Simulation summary

Calculations on YPSe₃ (space group P2₁2₁2₁, orthorhombic) with r2SCAN+rVV10 yield a V/N of 24.6 Å^3/atom.
With GW (G0W0 from r2SCAN), we obtain for a 2D form of WMo₂S₆ (space group Cm, monoclinic) (number of layers: 1) a calculated bandgap of 2.59 eV.
Calculations on V₄AlC₂P(101̄1) (space group P6̄m2, hexagonal) (terminated by V over C) with r2SCAN yield a workfunction of 3.52 eV.
Calculations on the 99Ru nuclear gamma resonance (NGR) spectrum of PaRu₃H (space group Pm3̄m, cubic) with r2SCAN yield an isomer shift (IS) at the Ru site relative to Ru metal of -0.22 mm/s, a ruthenium nuclear quadrupole coupling e²Qq of -0.43 mm/s, an electric field gradient (EFG) Vzz at ruthenium nuclei of -5.52 ×10²¹ V/m² and a Ru-site field-gradient asymmetry parameter of 0.00.